r2SCAN+rVV10 run on titanium monofluoride (TiF) in R-3m, #166 finished: energy above hull = 0.0 meV/atom, cohesive energy = 5.42 eV/atom, states at Fermi level = 0.26 per eV per atom, unenhanced Sommerfeld coefficient = 1.22 mJ/(mol K²), density = 4.29 g/cm³
r²SCAN run on LuMgAu2 in Fm-3m, #225 finished: energy above hull = 0.0 meV/atom, cohesive energy = 4.02 eV/atom, states at Fermi level = 0.42 per eV per atom, unenhanced Sommerfeld coefficient = 4.00 mJ/(mol K²), density = 12.56 g/cm³, formation energy with spin-orbit coupling = -0.819 eV/atom
r²SCAN run on Sr2GaSn2 in C2/m, #12 finished: energy above hull = 68 meV/atom, cohesive energy = 3.22 eV/atom, states at Fermi level = 0.24 per eV per atom, unenhanced Sommerfeld coefficient = 2.85 mJ/(mol K²), density = 5.28 g/cm³, formation energy with spin-orbit coupling = -0.633 eV/atom
r²SCAN run on Hf3Co2Ir in P4/mmm, #123 finished: energy above hull = 22 meV/atom, cohesive energy = 6.55 eV/atom, states at Fermi level = 0.52 per eV per atom, unenhanced Sommerfeld coefficient = 7.44 mJ/(mol K²), density = 14.2 g/cm³, formation energy with spin-orbit coupling = -0.616 eV/atom
r²SCAN run on Sr2Ir4SnAs3 in P-4m2, #115 finished: energy above hull = 98 meV/atom, cohesive energy = 4.98 eV/atom, states at Fermi level = 0.35 per eV per atom, unenhanced Sommerfeld coefficient = 8.3 mJ/(mol K²), density = 11.01 g/cm³, formation energy with spin-orbit coupling = -0.573 eV/atom
r²SCAN run on YNi2Si2 in I4/mmm, #139 finished: energy above hull = 0.0 meV/atom, cohesive energy = 5.43 eV/atom, states at Fermi level = 0.58 per eV per atom, unenhanced Sommerfeld coefficient = 6.85 mJ/(mol K²), density = 5.89 g/cm³
r²SCAN run on Nb4AuC2As in P-6m2 finished: energy above hull = 16 meV/atom, cohesive energy = 6.51 eV/atom, states at Fermi level = 0.32 per eV per atom, unenhanced Sommerfeld coefficient = 6.08 mJ/(mol K²), density = 9.42 g/cm³, formation energy with spin-orbit coupling = -0.611 eV/atom
r2SCAN+U run on Cs2ScV3F12 in R-3m, #166 finished: energy above hull = 0.0 meV/atom, states at Fermi level = 0.11 per eV per atom, unenhanced Sommerfeld coefficient = 4.5 mJ/(mol K²), density = 3.84 g/cm³
r²SCAN run on Sc2HfRu2 in Cmmm, #65 finished: energy above hull = 77 meV/atom, cohesive energy = 5.98 eV/atom, states at Fermi level = 0.40 per eV per atom, unenhanced Sommerfeld coefficient = 4.75 mJ/(mol K²), density = 7.99 g/cm³, formation energy with spin-orbit coupling = -0.579 eV/atom
r²SCAN run on YPt4Sn12 in Im-3, #204 finished: energy above hull = 65 meV/atom, cohesive energy = 4.26 eV/atom, states at Fermi level = 0.47 per eV per atom, unenhanced Sommerfeld coefficient = 19.0 mJ/(mol K²), density = 9.06 g/cm³, formation energy with spin-orbit coupling = -0.366 eV/atom
r²SCAN run on CrZn6 in Fm-3m, #225 finished: energy above hull = 62 meV/atom, cohesive energy = 1.75 eV/atom, states at Fermi level = 0.34 per eV per atom, unenhanced Sommerfeld coefficient = 5.67 mJ/(mol K²), density = 6.90 g/cm³
r²SCAN run on Ti3Ag2In3 in Immm, #71 finished: energy above hull = 46 meV/atom, cohesive energy = 3.52 eV/atom, states at Fermi level = 0.44 per eV per atom, unenhanced Sommerfeld coefficient = 8.32 mJ/(mol K²), density = 7.84 g/cm³
r²SCAN run on Y2CuAg in Fm-3m, #225 finished: energy above hull = 29 meV/atom, cohesive energy = 4.00 eV/atom, states at Fermi level = 0.56 per eV per atom, unenhanced Sommerfeld coefficient = 5.28 mJ/(mol K²), density = 6.48 g/cm³
r2SCAN+rVV10 run on Ta2CSe2 in R-3m, #166 finished: energy above hull = 0.0 meV/atom, cohesive energy = 6.87 eV/atom, states at Fermi level = 0.18 per eV per atom, unenhanced Sommerfeld coefficient = 2.10 mJ/(mol K²), density = 10.16 g/cm³, formation energy with spin-orbit coupling = -0.911 eV/atom
r²SCAN run on Sc5Mg4 in P6_3/mcm, #193 finished: energy above hull = 73 meV/atom, cohesive energy = 2.96 eV/atom, states at Fermi level = 1.00 per eV per atom, unenhanced Sommerfeld coefficient = 21.24 mJ/(mol K²), density = 2.49 g/cm³
r²SCAN run on Pd8In2Te in P4/mmm finished: energy above hull = 0.0 meV/atom, cohesive energy = 4.09 eV/atom, states at Fermi level = 0.27 per eV per atom, unenhanced Sommerfeld coefficient = 7.0 mJ/(mol K²), density = 10.79 g/cm³, formation energy with spin-orbit coupling = -0.464 eV/atom
r2SCAN+rVV10 run on Ba6Pt2CuBr3 in C2/m finished: energy above hull = 35 meV/atom, cohesive energy = 4.11 eV/atom, states at Fermi level = 0.70 per eV per atom, unenhanced Sommerfeld coefficient = 19.9 mJ/(mol K²), density = 5.87 g/cm³, formation energy with spin-orbit coupling = -1.241 eV/atom
r²SCAN run on Hf4RhAu in P4/mmm, #123 finished: energy above hull = 0.0 meV/atom, cohesive energy = 6.27 eV/atom, states at Fermi level = 0.50 per eV per atom, unenhanced Sommerfeld coefficient = 7.14 mJ/(mol K²), density = 14.41 g/cm³, formation energy with spin-orbit coupling = -0.565 eV/atom
r²SCAN run on LaRh2P2 in I4/mmm finished: energy above hull = 2 meV/atom, cohesive energy = 5.55 eV/atom, states at Fermi level = 0.43 per eV per atom, unenhanced Sommerfeld coefficient = 5.10 mJ/(mol K²), density = 7.95 g/cm³
r²SCAN run on La2YB10O19 in C2 finished: energy above hull = 66 meV/atom, cohesive energy = 6.87 eV/atom, states at Fermi level = 0.18 per eV per atom, unenhanced Sommerfeld coefficient = 14.1 mJ/(mol K²), density = 3.88 g/cm³
r²SCAN run on TaVCo in Imma, #74 finished: energy above hull = 27 meV/atom, cohesive energy = 5.95 eV/atom, states at Fermi level = 1.00 per eV per atom, unenhanced Sommerfeld coefficient = 7.08 mJ/(mol K²), density = 11.79 g/cm³, formation energy with spin-orbit coupling = -0.170 eV/atom
r²SCAN run on GaSn3 in Cmcm, #63 finished: energy above hull = 203 meV/atom, cohesive energy = 2.95 eV/atom, states at Fermi level = 0.41 per eV per atom, unenhanced Sommerfeld coefficient = 3.88 mJ/(mol K²), density = 6.67 g/cm³, formation energy with spin-orbit coupling = 0.207 eV/atom
r²SCAN run on Pa2AgAl3 in P6_3/mmc, #194 finished: energy above hull = 0.0 meV/atom, cohesive energy = 4.67 eV/atom, states at Fermi level = 0.80 per eV per atom, unenhanced Sommerfeld coefficient = 11.34 mJ/(mol K²), density = 9.06 g/cm³, formation energy with spin-orbit coupling = -0.275 eV/atom
r²SCAN run on Rb4PbPa3O12 in Im-3m, #229 finished: energy above hull = 52 meV/atom, cohesive energy = 5.71 eV/atom, states at Fermi level = 0.51 per eV per atom, unenhanced Sommerfeld coefficient = 24.0 mJ/(mol K²), density = 7.21 g/cm³, formation energy with spin-orbit coupling = -2.776 eV/atom